PBEsol+DMFT gives cobalt nickel phosphide (CoNiP) (space group P4/nmm) an electronic specific-heat coefficient γ of 1.452 mJ/(mol K²).
r²SCAN gives intermetallic YMgZn₄ (space group F4̄3m) a distance to the convex hull of 64 meV per atom, a cohesive energy (E_coh) of 2.22 eV per atom, a density of states at the Fermi energy of 0.32 per eV per atom, a γ_bare of 4.44 mJ/(mol K²) and a crystallographic density Dx of 5.90 g cm⁻³.
PBEsol+DMFT predicts that zirconium titanium vanadium nitride (ZrTiVN₄) (space group Cmc2₁) has an electronic specific-heat coefficient γ of 5.789 mJ/(mol K²).
r²SCAN gives amorphous Co77Ta15Cr8 (remark: a learned potential made the glass; some cells are partly ordered) a vibrational entropy S_vib at room temperature of 3.74 k_B per atom and an energy of zero-point motion of 34.7 meV per atom.